{"compound": "Zr₂Au₃Al intermetallic", "space_group": "Fmmm", "method": "DFT-r2SCAN", "Fermi-level density of states g(EF) in the presence of SOC [per eV per atom]": 0.51}
{"compound": "Cd3Zn2Te5", "space_group": "Cm", "method": "DFT-r2SCAN", "E_f [eV atom⁻¹]": -0.56}
{"compound": "Mn5Sn7", "space_group": "I4mm", "system": "(110) surface, ending in half a plane of Sn over Sn", "method": "DFT-r2SCAN", "azimuthally averaged tensile surface stress [N/m]": 0.6}
{"compound": "Au₄AlSn₅ intermetallic", "space_group": "C2/m", "method": "DFT-r2SCAN", "density of states at the Fermi energy [per eV per atom]": 0.36}
{"compound": "Li2Pb3Cl8", "space_group": "C2/m", "method": "r2SCAN+rVV10", "Pb 6s electron count per atom (filled states)": 2.0, "VBM-referenced center of mass of the occupied Pb 6s partial DOS [eV]": -5.92, "Pb 6p electron count per atom (filled states)": 1.2, "Cl 3p electron count per atom (filled states)": 5.5, "VBM-referenced center of mass of the occupied Cl 3p partial DOS [eV]": -1.87}
{"compound": "WNi4Ru", "space_group": "Cmmm", "method": "DFT-r2SCAN", "atomic volume [A^3/atom]": 11.8}
{"compound": "SrAg₂InGe (strontium silver indium germanide)", "space_group": "Imm2", "system": "(011) surface plane, terminated by Ag over Ag and Ge", "method": "DFT-r2SCAN", "WF [eV]": 4.01}
{"compound": "ordered Tl₃Te₁.₅S₀.₅", "space_group": "C2/m", "method": "r2SCAN+rVV10", "centroid of the occupied Te 5p PDOS (EF = 0) [eV]": -2.31, "S 3p electron count per atom (filled states)": 4.6, "centroid of the occupied S 3p PDOS (EF = 0) [eV]": -3.04}
{"compound": "Sr₂TiVN₄ (strontium titanium vanadium nitride)", "space_group": "P4/nmm", "system": "double counting: fixed, bands: r2scan, kelvin: 600", "method": "r2SCAN+DMFT at 600 K with a fixed double counting, paramagnetic", "paramagnetic DMFT band gap [eV]": 0.0, "largest long-time local moment (z component, paramagnetic DMFT) [μB]": 0.88}
{"compound": "K1 P2 Sb1 Se6", "space_group": "P2₁", "method": "r2SCAN+rVV10", "K-site Vzz [×10²¹ V/m²]": 0.35, "ηQ(K)": 0.54, "K quadrupolar coupling magnitude [MHz]": 0.507, "highest NQR transition frequency for K [MHz]": 0.266, "Sb-site Vzz [×10²¹ V/m²]": -12.7, "ηQ(Sb)": 0.21}
{"compound": "AgCuCdSnTe4", "space_group": "I-4", "system": "on the lattice of AgCuZnSnTe4", "method": "MACE-MPA-0 (machine-learned potential)", "lowest zone-centre optic mode frequency (negative when imaginary) [cm^-1]": 29.47}
{"compound": "As6 Hf4 O24 Sr1(01-12) surface", "space_group": "R-3", "system": "terminated by As over O, from the bulk band edges", "method": "DFT-HSE06", "surface EA [eV]": 2.45}
{"compound": "GaP(111)A [F-43m]/GaAs(111)B [F-43m] heterojunction, fit 4", "method": "r2SCAN+rVV10 with HSE06 band edges", "band offset VBM(film) − VBM(substrate) [eV]": -0.513, "band offset CBM(film) − CBM(substrate) [eV]": 0.394}
{"compound": "Na₂Te(110) [Fm-3m]/LiAlGe(110) [F-43m] interface", "method": "r2SCAN+rVV10", "work of separation (WoS) [J/m2]": 0.500, "shortest interfacial contact distance [Å]": 2.71, "interface dipole barrier [eV]": -0.704}
{"compound": "HfNiGa intermetallic", "space_group": "P-62m", "system": "(11-20) surface plane, terminated by Ga over 2 Hf", "method": "DFT-r2SCAN", "WF [eV]": 3.99}
{"compound": "NbNi₅ intermetallic", "space_group": "C2/m", "method": "DFT-PBEsol", "atomic volume [A^3/atom]": 11.4}
{"compound": "D022 Pd₃In", "system": "+2% equibiaxial strain in (110), other strain components zero", "method": "DFT-r2SCAN", "average distance from each atom to its closest neighbor [Å]": 2.831, "shortest Pd nearest-neighbour distance [Å]": 2.831, "maximum distance from Pd to its first-shell neighbors [Å]": 2.974}
{"compound": "6H-rubidium magnesium fluoride", "system": "lithium dopant on a magnesium site, Wyckoff 4f, x = 1/3, y = 2/3, z = 0.65, chemical potentials most favourable to this defect", "method": "r2SCAN with HSE06 band edges", "remark": "further charges may be stable", "defect formation enthalpy with the Fermi energy at midgap [eV]": -1.53}
{"compound": "AgBiO₂ (silver bismuth oxide)", "space_group": "C2/m", "method": "DFT-r2SCAN", "rigidity modulus [GPa]": 12.6, "E [GPa]": 34.8, "lateral contraction ratio ν": 0.38, "density ρ [g/cm3]": 7.84, "B [GPa]": 44.9, "universal anisotropy index A^U": 10}
{"compound": "ZnIn₃ intermetallic", "space_group": "Pnma", "method": "DFT-r2SCAN", "shortest Zn–In bond length [Å]": 2.80}
{"compound": "Sr3(BO3)2", "space_group": "R-3c", "system": "at 300 K", "method": "DFT-r2SCAN", "force from third-order IFCs as % of that from second-order IFCs at classical thermal displacements": 14}
{"compound": "MnFe₃Ni₈ intermetallic", "space_group": "Fmmm", "system": "under +4.5% shear between [001] and [010]", "method": "PBEsol+DMFT", "calculated VBM–CBM gap [eV]": 0.00}
{"compound": "Mg₂HfRh₄Ga intermetallic", "space_group": "P4/mmm", "method": "DFT-r2SCAN", "Re(ε) at 633 nm": 1.4, "imaginary dielectric function ε2(633 nm)": 20}
{"compound": "Cs4OBrI", "space_group": "I4mm", "method": "DFT-r2SCAN", "lowest zone-centre optic mode frequency (negative when imaginary) [cm^-1]": 18.36}